LaIrSn(11-21) slab (space group P-62m, No. 189) | PET-MAD | MLIP molecular adsorption energy of CH4 (MLIP-relaxed structures) -0.43 eV | co-adsorption energy of neighbouring CH4 fragments from a machine-learning interatomic potential at its own optimised geometries -0.06 eV
YCuGe(10-12) slab (space group P63/mmc, No. 194) | PET-MAD | MLIP molecular adsorption energy of CH4 (MLIP-relaxed structures) -0.43 eV | co-adsorption energy of neighbouring CH4 fragments from a machine-learning interatomic potential at its own optimised geometries -0.57 eV